omega-Zr (P6/mmm) / r2SCAN meta-GGA (remark: without LO-TO splitting) / highest zone-center phonon 157 cm⁻¹
Ag2 Co1 Si1 Te4 (I$\bar{4}$, no. 82) / PET-OMat-S (machine-learned potential) (remark: not the ground state; without LO-TO splitting) / highest zone-center phonon 312 cm⁻¹
Au3 Nb1 Te4 (P$\bar{4}$3m, no. 215), biaxially strained by -3% in the (110) plane / DFT (PBEsol) (remark: without LO-TO splitting) / highest zone-center phonon 228 cm⁻¹
SrCaNBr (P-3m1) / r2SCAN meta-GGA (remark: without LO-TO splitting) / highest zone-center phonon 472 cm⁻¹